Simulation summary

- Sr6Y2Ga4O15 (C2), H in an interstitial position: r2SCAN with HSE06 band edges transition level above valence band (+1/-1) 3.69 eV, transition level below conduction band (+1/-1) 1.55 eV
- CaAl2Si2-type BaMg2As2, substitutional Dy on the Ba site: HSE06 (remark: 4f levels left out) transition level above valence band (+1/0) 1.64 eV, transition level below conduction band (+1/0) 0.03 eV
- BaGaSnH (P3m1), native Ga interstitial: r2SCAN with HSE06 band edges (remark: further charges may be stable) transition level above valence band (+3/+2) 0.17 eV, transition level below conduction band (+3/+2) 0.65 eV, transition level above valence band (+2/+1) 0.21 eV, transition level below conduction band (+2/+1) 0.61 eV, transition level above valence band (+1/0) 0.82 eV, transition level below conduction band (+1/0) 0.00 eV
- ferroelectric orthorhombic hafnium oxide, substitutional W on the Hf site: HSE06 (remark: further charges may be stable) transition level above valence band (+2/+1) 2.80 eV, transition level below conduction band (+2/+1) 3.28 eV, transition level above valence band (+1/0) 3.22 eV, transition level below conduction band (+1/0) 2.86 eV, transition level above valence band (0/-1) 4.61 eV, transition level below conduction band (0/-1) 1.48 eV
- cadmium diphosphide (I4_122), substitutional Ge on the P site: HSE06 transition level above valence band (+1/0) 0.16 eV, transition level below conduction band (+1/0) 1.21 eV, transition level above valence band (0/-1) 0.35 eV, transition level below conduction band (0/-1) 1.02 eV
- HZO (Pc), pair made of substitutional Ta on the Hf site and substitutional Sc on the Hf site, modeled as an ordered alloy: r2SCAN (remark: some electrons of Sc_Hf–Ta_Hf(-4) may be the host's own; some electrons of Sc_Hf–Ta_Hf(-5) may be the host's own) transition level above valence band (-4/-5) 4.74 eV
- Sr3Al2As4 (C2/c), vacancy on the As sublattice, 8f site, fractional coordinates 0.16, 0.08, 0.57: DD-RSH-CAM (remark: further charges may be stable) transition level above valence band (+3/+2) 0.19 eV, transition level below conduction band (+3/+2) 1.72 eV, transition level above valence band (+2/+1) 0.28 eV, transition level below conduction band (+2/+1) 1.63 eV, transition level above valence band (+1/0) 1.25 eV, transition level below conduction band (+1/0) 0.66 eV
- rock-salt SrSe (Fm-3m), interstitial H: HSE06 transition level above valence band (+1/-1) 1.79 eV, transition level below conduction band (+1/-1) 1.28 eV
- Ca3VN3 (Cmcm), O on N's site, site 8g at 0.19 0.62 0.25: r2SCAN with HSE06 band edges (remark: further charges may be stable) transition level above valence band (+1/0) 1.30 eV, transition level below conduction band (+1/0) 0.58 eV
- tin sesquioxide (R-3), H in an interstitial position: HSE06 transition level above valence band (+1/-1) 2.06 eV, transition level below conduction band (+1/-1) 1.16 eV
- Ag2InGaS4 (I-4), In vacancy: HSE06 (remark: further charges may be stable) transition level above valence band (+3/+1) 0.23 eV, transition level below conduction band (+3/+1) 1.60 eV
- alpha-tin monosulfide, substitutional Sb on the Sn site: HSE06 (remark: further charges may be stable) transition level above valence band (+1/0) 1.18 eV, transition level below conduction band (+1/0) 0.00 eV